Calculated properties

| Crystal | Space group | Theory | Result |
|---|---|---|---|
| GaSiSe₃ | P-31m | r2SCAN+rVV10 | monolayer electron affinity χ 4.40 eV; out-of-plane distance between a layer's outermost nuclei 3.32 Å; single-layer strain on separation from the parent crystal 0.0 %; center-to-center distance between adjacent layers in the bulk 6.68 Å; minimum interlayer atom–atom distance 3.85 Å |
| C₆H₁₀N₈O₁₂Sr | C2/c | r2SCAN+rVV10 | monolayer electron affinity χ 5.47 eV; out-of-plane distance between a layer's outermost nuclei 9.90 Å; center-to-center distance between adjacent layers in the bulk 6.98 Å; minimum interlayer atom–atom distance 1.86 Å |
| KHSe₃ | P-1 | r2SCAN+rVV10 | monolayer electron affinity χ 3.35 eV; out-of-plane distance between a layer's outermost nuclei 5.31 Å; center-to-center distance between adjacent layers in the bulk 6.55 Å; minimum interlayer atom–atom distance 2.46 Å |
| PuI₂Cl | Immm | r2SCAN+rVV10 | monolayer electron affinity χ 5.12 eV; M_tot (monolayer) 5 μB per formula unit; out-of-plane distance between a layer's outermost nuclei 4.33 Å; center-to-center distance between adjacent layers in the bulk 6.59 Å; minimum interlayer atom–atom distance 4.21 Å |